DFT results

Within r2SCAN meta-GGA, SnZn2Au4Mg in R-3m is found to have an unscreened Drude ħω_p of 7.80 eV, a smallest principal Drude plasma energy ħω_p of 7.63 eV, an energy of the lowest plasmon mode of 10.64 eV, a plasmonic figure of merit −ε′/ε″ at 633 nm of 1.7, a fraction of incident sunlight absorbed by an opaque specimen of 16 % and a visible light transmission (VLT) through a 10 nm film of 23 %.

GaIrTa in P-6m2 was studied in r2SCAN meta-GGA, where its mean interband ε″ (800–2500 nm) equals 7.9.

Within r2SCAN with HSE06 band edges, an O vacancy in tri-α-PbO2-type zinc tantalate (8d site (0.22, 0.46, 0.57)) (remark: further charges may be stable) is found to have an ε(2+/0) − Ev of 3.54 eV and an Ec − ε(2+/0) of 1.11 eV.

The (111) face of L12 Co3Ta (Co3Ta termination above Co3Ta) was studied in r2SCAN meta-GGA, where its surface energy per unit area equals 2.60 J m-2.

CuYSrTeS2 in Cmcm was studied in HSE06+SOC, where its undoped electrical conductivity over relaxation time at 900 K equals 0.0013 ×10¹⁸ per Ω m s.

Within r2SCAN+rVV10, CeTeCl in Pnma is found to have a largest spin magnetic moment in an atom-centered sphere of 1.01 μB.

Within r2SCAN meta-GGA, EuPtAl2Ge in I4mm is found to have a maximum ρλ over the transport axes of 19.2 ×10⁻¹⁶ Ω m².

Within MACE-MPA-0 (machine-learned potential), orthorhombic potassium cyanide in Pmmn (remark: doubtful: it relaxed to a cell whose proportions differ from the given one's by over 8%) is found to have a volume of 23.0 Å³ per atom.